Computed values

Y₄TiSi₂O₉F₆ in Cmcm, No. 63, neutral titanium monovacancy, Ti-rich limit by r²SCAN => change in total magnetic moment 0.0 μB